{"formula": "ordered In0.5Al0.5Sb", "sg": "No. 115", "case": "Al_i defect", "xc": "r2SCAN+rVV10 with HSE06 band edges", "remark": "further charges may be stable", "number of unpaired electrons in the +2 charge state": 1, "number of unpaired electrons in the +1 charge state": 0.00}
{"formula": "MoSeS", "sg": "No. 164", "xc": "r2SCAN+rVV10", "average net Bader charge per Mo atom [e]": 1.19, "average net Bader charge per Se atom [e]": -0.52, "average net Bader charge per S atom [e]": -0.67}
{"formula": "ScSbTe2I2", "sg": "No. 12", "case": "carriers: electrons", "xc": "HSE06 with spin-orbit coupling where it matters, at 300 K", "m*_DOS,e (HSE06) [m₀]": 1.06}
{"formula": "zirconium (10-10)/calcium sulfate (001)", "xc": "r2SCAN+rVV10", "remark": "this method failed a lab check: work of separation", "work per unit area to separate the interface into two free surfaces [J m-2]": 0.755}
{"formula": "PbSi7C8", "sg": "No. 115", "xc": "PET-OMAD-S+D3(BJ) (machine-learned potential)", "remark": "without LO-TO splitting", "maximum zone-center phonon frequency (no LO-TO splitting) [cm^-1]": 886}
{"formula": "diamond cubic Si", "sg": "Fd-3m", "case": "Pt on Si's site next to interstitial H", "xc": "HSE", "pair binding energy for Fermi energy at the valence band edge (positive = bound) [eV]": 0.77, "pair binding energy for Fermi energy at mid-gap (positive = bound) [eV]": 1.45, "pair binding energy for Fermi energy at the conduction band edge (positive = bound) [eV]": 1.49, "pair binding energy for neutral pair from neutral constituents (positive = bound) [eV]": 1.83}
{"formula": "Pd2SnS3", "sg": "P-3m1", "xc": "r²SCAN", "EF-referenced center of mass of the occupied S 3p partial DOS [eV]": -4.01}
{"formula": "HfNi6Ge4", "sg": "No. 187", "xc": "r²SCAN", "ρλ product along the least favorable axis [×10⁻¹⁶ Ω m²]": 19.4}
{"formula": "ordered Mg0.4Cd0.6Se(0 0 1) slab", "sg": "No. 119", "case": "terminated by a half layer of Cd, with Se, Mg, Se, Cd, Se and Mg beneath, from the bulk band edges", "xc": "r2SCAN+rVV10", "surface electron affinity [eV]": 4.2}
{"formula": "Pt12In3Sn", "sg": "P4/mmm", "xc": "r²SCAN", "Fermi-level DOS projected onto Pt 5d orbitals (per eV per Pt atom)": 0.79, "Fermi-level DOS projected onto In 5s orbitals (per eV per In atom)": 0.15, "Fermi-level DOS projected onto In 5p orbitals (per eV per In atom)": 0.12, "Fermi-level DOS projected onto Sn 5s orbitals (per eV per Sn atom)": 0.069, "Fermi-level DOS projected onto Sn 5p orbitals (per eV per Sn atom)": 0.14}
{"formula": "Mn2NiGe", "sg": "F-43m", "xc": "r²SCAN", "ε2^inter(3 eV)": 16, "ε2^inter(5 eV)": 9.9}
{"formula": "Bi3InS6", "sg": "No. 160", "case": "absolute temperature 300 K", "xc": "r2SCAN+rVV10", "phonon thermal conductivity (κph) [W/(m K)]": 1.4, "κ_lat without phonon-isotope scattering [W/(m K)]": 1.4, "lattice thermal conductivity at a grain size of 100 nm [W/(m K)]": 1.2, "lattice contribution to the thermal diffusivity [mm²/s]": 0.93, "heat capacity at constant volume (Cv) [MJ/(m³ K)]": 1.55, "mode-heat-capacity-weighted average anharmonic linewidth as a percentage of frequency": 5.8}
{"formula": "rock-salt RbH", "sg": "Fm-3m", "case": "Na on Rb's site", "xc": "HSE", "charge-state transition level (+2/0) referenced to the VBM [eV]": 1.49, "charge-state transition level (+2/0) under the CBM [eV]": 2.41}
{"formula": "Ca2Pd4Ge3Si", "sg": "No. 115", "xc": "r²SCAN", "ρλ product along the least favorable axis [×10⁻¹⁶ Ω m²]": 31.4}
{"formula": "Ba2HgSn", "sg": "P4/mmm", "xc": "PET-MAD-S 1.6 (machine-learned potential)", "polycrystalline shear modulus in the Voigt-Reuss-Hill approximation [GPa]": 26.48, "aggregate Young's modulus Y (VRH) [GPa]": 62.93, "elastic stiffness coefficient c11 [GPa]": 71.98, "elastic stiffness coefficient c12 [GPa]": 16.60, "elastic stiffness coefficient c13 [GPa]": 14.66, "elastic stiffness coefficient c33 [GPa]": 67.27}
{"formula": "Ba2Zn2Bi2O", "sg": "No. 194", "case": "p-type conduction", "xc": "r2SCAN+SOC", "remark": "The undoped crystal's own electrons and holes change the coefficient by 10 μV/K or more up to 10¹⁸ per cm³ at 300 K, up to 10¹⁹ at 600 K and up to 10²⁰ at 900 K, and the second set's often at heavier doping and lower temperature too. Those values, of which some even have their sign reversed, hang on the gap, and on giving electrons and holes the same relaxation time. r2SCAN can close a real gap", "Seebeck coefficient at 300 K and a carrier concentration of 1e+18 cm⁻³ [μV K⁻¹]": 124, "Seebeck coefficient at 300 K and a carrier concentration of 1e+19 cm⁻³ [μV K⁻¹]": 85, "Seebeck coefficient at 300 K and a carrier concentration of 1e+20 cm⁻³ [μV K⁻¹]": 56}